crystal & space group & system & theory & remark & result \\
\hline
Cu$_2$K$_3$Cl$_9$ & P$\bar{3}$m1 & - & HSE06 & - & calculated minimum vertical gap between the valence and conduction bands 1.30 eV \\
Rh$_8$Ca$_3$B$_6$ & Fmmm & - & r2SCAN & - & Ca-3d N(E$_F$) per eV per Ca atom 0.12; Rh-4d N(E$_F$) per eV per Rh atom 0.28; B-2p N(E$_F$) per eV per B atom 0.23 \\
monoclinic AgSCN & - & - & r2SCAN & - & effective mass of electrons 1.30 m0 \\
AgPd$_4$Sr & F$\bar{4}$3m & - & r2SCAN & - & atomic volume 18.4 Å³/atom \\
SrAl2As2O7 & R32 & - & HSE06 & - & calculated band-gap energy 5.62 eV \\
hexagonal CdCsBr$_3$ & - & hole self-trapping & r2SCAN+rVV10 & - & E$_{ST}$ 0.40 eV; trap level above the valence band edge 1.66 eV; strain energy of the distorted lattice 1.26 eV \\
ZnLa$_2$N$_2$ & I4/mmm & - & r2SCAN & - & average Bader volume of La 20.7 Å³; average Bader volume of Zn 19.4 Å³; average Bader volume of N 14.7 Å³ \\
K(110) on TaB(101) (CrB structure) & - & - & r2SCAN+rVV10 & - & reversible work per unit area to separate the interface into two free surfaces 1.00 J/m2; work of adhesion (capped at twice the metal surface energy) 0.26 J/m2; Young's contact angle 0 °; interfacial separation 2.59 Å \\
RhSr$_8$Si$_2$O$_{14}$ & C2 & - & r2SCAN & - & average partial charge on strontium by Bader partitioning 1.61 e; average partial charge on rhodium by Bader partitioning 1.50 e; average partial charge on silicon by Bader partitioning 3.28 e; average partial charge on oxygen by Bader partitioning -1.49 e \\
In$_2$AgPSe$_2$ & I$\bar{4}$m2 & - & HSE06 with spin–orbit coupling & - & undoped thermopower S at 600 K with relaxation time inversely proportional to the DOS -676 uV/K; undoped thermopower S at 900 K with relaxation time inversely proportional to the DOS -437 uV/K \\
ScAuSr$_2$O$_6$ & Fm$\bar{3}$m & - & r2SCAN & - & band gap pressure coefficient 23.8 meV/GPa; calculated bandgap volume deformation potential α$_V$ -3.76 eV; calculated volume deformation potential of the minimum direct band gap -3.76 eV; bulk modulus under hydrostatic loading 158 GPa \\
CoMgDy$_4$ & F$\bar{4}$3m & - & PBEsol+DMFT at 600 K with a fixed double counting, paramagnetic & 4f levels left out; 4f moments left out & DMFT bandgap E$_g$ in the PM phase 0.0 eV; DMFT mass enhancement 1.03; γ$_{DMFT}$ per f.u. 16.5 mJ/(mol K²); largest single-axis instantaneous local moment from dynamical mean-field theory 1.41 μ_B; maximum persistent local magnetic moment along one axis in the paramagnetic state (DMFT) 0.08 μ_B \\